Computed values

Be (10-10)/ScBO3 (10-14) stack | r2SCAN+rVV10 | shortest distance across 1.62 Å | interface dipole 0.92 eV
P4/mmm TaRu(101) on Fddd Sc2Se3(001) | r2SCAN+rVV10 | shortest distance across 2.61 Å | interface dipole 0.17 eV